WMoTe₄ [P2₁/m]; PBE+D3(BJ); unit cell volume 291.1 Å³; number of formula units Z 2; volume per atom 24.26 Å³
B1 rubidium fluoride; optB86b-vdW; unit cell volume 179.0 Å³; number of atoms in the cell 8
Ag₁₆Ga₈AlB₇O₃₂ [I4̄]; r2SCANh; unit cell volume (Z = 2) 1457 Å³; volume per atom 11.38 Å³
Y₃Rh₂Au [P4/mmm]; HSE06; unit cell volume (Z = 1) 125.8 Å³
hexagonal InGaO3 [P63/mmc]; HSE06; unit cell volume 114.8 Å³; number of formula units Z 2
CsSnTaS₅ [P1]; r2SCAN+rVV10; unit cell volume 441.6 Å³; number of atoms in the cell 16
Lu₂CaS₄ [Fd3̄m]; MACE-MPA-0 (machine-learned potential); unit cell volume (56 atoms) 1443 Å³; volume per atom 25.77 Å³
Nb₅Cu [P2/m]; PBEsol; unit cell volume 99.50 Å³; number of formula units Z 1; volume per atom 16.58 Å³
Ba₂Ni(BO₃)₂ [C2/m]; r2SCAN+U; unit cell volume (Z = 2) 272.4 Å³
TiNbAl6 [P4/mmm]; r2SCAN+rVV10; unit cell volume (Z = 1) 125.1 Å³
SZO (SrZrO₃) [Imma]; MACE-MPA-0 (machine-learned potential); unit cell volume 288.4 Å³; number of atoms in the cell 20; volume per atom 14.42 Å³
Zr₂NiGeSi [C2/m]; SevenNet-l3i5 (machine-learned potential); unit cell volume (20 atoms) 331.6 Å³; volume per atom 16.58 Å³
nickel hexachlorostannate (NiSnCl₆) [P3̄1c]; r2SCAN+U+rVV10; unit cell volume (Z = 2) 381.9 Å³
metacinnabar (mercury sulfide); r2SCAN; unit cell volume (Z = 4) 209.4 Å³
Bi₂SOTe [I4̄m2]; r2SCAN; unit cell volume 241.1 Å³; number of formula units Z 2
NiPt4 [I4/m]; r2SCAN; unit cell volume 145.4 Å³; number of atoms in the cell 10